[DFT-PBE] hexagonal close-packed elemental lithium: resistivity times mean free path, ρλ (mean over directions) = 9.511 10⁻¹⁶ Ω m², resistivity times mean free path, ρλ (in the basal plane) = 9.329 10⁻¹⁶ Ω m², resistivity times mean free path, ρλ (along c) = 9.899 10⁻¹⁶ Ω m², Poisson's ratio (Hill average) = 0.354, longitudinal speed of sound in a polycrystal = 5.914 km/s, transverse speed of sound in a polycrystal = 2.812 km/s; vs measured: Li (Im-3m): longitudinal speed of sound = 6030 m/s, or 6.03 km/s, transverse speed of sound = 2820 m/s (at 12 MHz); Li (bcc, Im-3m): Poisson's ratio = 0.36 (298 K)